Computed values

| crystal | symmetry | system | method | result |
|---|---|---|---|---|
| wurtzite gallium arsenide | - | Si at the Ga position, in the growth limit that most favours this defect | r2SCAN with HSE06 band edges | formation energy at the VBM for charge state +1 -0.18 eV; formation energy at the VBM for charge state 0 1.15 eV; formation energy at the VBM for charge state -1 2.90 eV |
| SbPO4 | P21/m | N on O's site, site 2e at 0.83 0.25 0.33, in the growth that favours it most | r2SCAN+rVV10 with HSE06 band edges | formation energy at the VBM for charge state +1 2.51 eV; formation energy at the VBM for charge state 0 2.52 eV; formation energy at the VBM for charge state -1 4.00 eV |
| ordered Mg0.5Cd0.5Se | P-4m2, no. 115 | H in an interstitial position, in the growth limit that most favours this defect | r2SCAN+rVV10 with HSE06 band edges | formation energy at the VBM for charge state +1 0.46 eV; formation energy at the VBM for charge state 0 2.73 eV; formation energy at the VBM for charge state -1 3.88 eV |
| zinc oxide | - | Au at the Zn position, in the growth limit that most favours this defect | r2SCAN with HSE06 band edges | formation energy at the VBM for charge state 0 2.90 eV; formation energy at the VBM for charge state -1 4.54 eV |